Q: What does r2SCAN give for TaMo [#65]?
A: The magnetic moment is 0.00 μB per formula unit.

Q: What does r2SCAN give for BaSrB2O5 [#2]?
A: The magnetic moment is 0.00 μB per formula unit.

Task: estimate the r2SCAN result for La2Rh2Au [#65].
Answer: total magnetic moment per formula unit 0.00 μB

Q: What does r2SCAN give for Ta4Ir4Sn3Sb [P-43m]?
A: The magnetic moment is 0.00 μB/formula unit.

Task: estimate the PBEsol result for Mo2As3P [#8].
Answer: magnetic moment 0.00 μB per formula unit

Task: estimate the r2SCAN result for ErLuH2O2 [#115] (remark: 4f moments left out).
Answer: total spin moment 0.00 μB/formula unit

Q: What does WC give for Li2CuO2 [Immm]?
A: The M_tot per f.u. is 0.00 Bohr magnetons.

Q: What does r2SCAN give for BaCo4Pt2 [P42/mnm]?
A: The magnetic moment per formula unit is 8.48 μB.

Q: What does r2SCAN give for CaNiBN [#129]?
A: The total moment μ_tot is 0.00 μB per formula unit.

Task: estimate the r2SCAN result for Gd2B3C2 [#65].
Answer: net magnetic moment 0.00 μB/formula unit

Task: estimate the HSE06 result for La2MgO4 [#64].
Answer: total magnetic moment 0.00 μB per formula unit

Task: estimate the r2SCAN result for Dy6InS4 [#12] (remark: 4f moments left out).
Answer: magnetic moment per formula unit 0.00 μB

Q: What does r2SCAN give for Ag3CdGa2Te6 [#6]?
A: The magnetic moment is 0.00 μB/formula unit.

Task: estimate the r2SCAN result for Tm2N [#166] (remark: 4f moments left out; the magnetic order is undecided).
Answer: M_tot per f.u. 0.00 Bohr magnetons

Task: estimate the r2SCAN result for Fe4CoSi2 [#166] (remark: another spin order may be lower).
Answer: magnetic moment 8.84 μB per formula unit

Task: estimate the r2SCAN result for Y3Mg2Cu3 [#193].
Answer: net magnetic moment 0.31 μB per formula unit

Task: estimate the PBE result for TiNbO4 [#4].
Answer: magnetic moment 0.76 μB per formula unit

Task: estimate the r2SCAN result for NaTi2(AsO4)3 [#148].
Answer: magnetic moment 0.00 μB/formula unit

Q: What does PBEsol give for TaV3Pt8Ni4 [#23]?
A: The M_tot per f.u. is 0.45 Bohr magnetons.

Q: What does HSE06 give for Mn3IrSi [#198]?
A: The total magnetic moment is 11.94 μB/formula unit.

Task: estimate the rev-vdW-DF2 result for BiSbB3N3 [#143].
Answer: net moment per formula unit 0.00 μB

Task: estimate the r2SCAN+rVV10 result for Cs2AgSbTe4 [#70].
Answer: total moment μ_tot 0.00 μB per formula unit

Task: estimate the r2SCAN+rVV10 result for KCu2Te2 [#58].
Answer: total moment μ_tot 0.00 μB per formula unit

Q: What does r2SCAN give for lanthanum(III) iodide [#87]?
A: The total spin moment per formula unit is 0.00 μB.

Task: estimate the r2SCAN result for CaIr4Ga4 [#139].
Answer: magnetic moment 0.00 μB/formula unit

Task: estimate the r2SCAN result for Ta4CoW5 [P4/mmm] (remark: another spin order may be lower).
Answer: net magnetic moment 2.04 μB/formula unit

Q: What does r2SCAN give for ZnPtS2 [#131]?
A: The total spin moment per formula unit is 0.00 μB.

Task: estimate the r2SCANh result for BaSr15Ge16O48 [#225].
Answer: total spin moment 0.00 μB/formula unit

Task: estimate the HSE06 result for magnesium chromate(VI) [#12].
Answer: magnetic moment 0.00 μB/formula unit

Task: estimate the r2SCAN+U result for NH4CuSO3 [#148].
Answer: magnetic moment 0.00 μB per formula unit

Task: estimate the r2SCAN+rVV10 result for Cs2V4O11 [#5].
Answer: magnetic moment 0.00 μB per formula unit

Q: What does PBEsol give for Ru2GeTa [#123]?
A: The magnetic moment per formula unit is 0.00 μB.